First-principles data

Q: What does r2SCAN give for Cu$_{3}$NbTe$_{2}$S$_{2}$ in Cmm2, orthorhombic?
A: The second-order elastic constant C$_{11}$ is 98.1 GPa, the second-order elastic constant C$_{12}$ is 23.3 GPa, the second-order elastic constant C$_{13}$ is 19.9 GPa, the second-order elastic constant C$_{22}$ is 69.1 GPa, the second-order elastic constant C$_{23}$ is 16.0 GPa and the second-order elastic constant C$_{33}$ is 78.0 GPa.

Task: estimate the r2SCAN result for Lu$_{3}$TaO$_{7}$ in C222$_{1}$, orthorhombic.
Answer: second-order elastic constant C$_{44}$ 104 GPa, second-order elastic constant C$_{55}$ 105 GPa and second-order elastic constant C$_{66}$ 76.6 GPa